DFT results

Task: estimate the SG4 result for Cd₃Zn₂SeTe₄ in I4̄m2.
Answer: unit cell volume 606.3 Å³ and number of formula units Z 2

Q: What does PET-OMat-S+D3(BJ) (machine-learned potential) give for Hg₄CdSe₄Te in Imm2?
A: The unit cell volume is 609.9 Å³, the number of formula units Z is 2 and the volume per atom is 30.50 Å³.